Simulation summary

| crystal | symmetry | method | result |
|---|---|---|---|
| TiP2O6F2 | P-3m1 | r2SCAN+D4 | unit cell volume 139.7 Å³; number of formula units Z 1 |
| BaWN3 | P1 | DFT-r2SCAN | unit cell volume (10 atoms) 191.9 Å³ |
| InSbSe2 | P4/mmm, no. 123 | DFT (LDA) | unit cell volume 99.26 Å³; number of atoms in the cell 4; volume per atom 24.82 Å³ |
| Au2BaO4 | I4_1/a, no. 88 | DFT-r2SCAN | unit cell volume (Z = 4) 430.1 Å³ |
| In2Mg2Se5 | P-3m1, no. 164 | r2SCAN+D4 | unit cell volume (Z = 1) 230.9 Å³; volume per atom 25.66 Å³ |
| WMoS2Se2 | P3m1 | optB88-vdW | unit cell volume 119.9 Å³; number of atoms in the cell 6; volume per atom 19.99 Å³ |
| Hf2N5Ti2V | Imm2, no. 44 | DFT-PBEsol | unit cell volume 201.5 Å³; number of atoms in the cell 20 |
| Ag2AlF5 | Immm, no. 71 | PET-MAD-S 1.6 (machine-learned potential) | unit cell volume (Z = 2) 206.4 Å³ |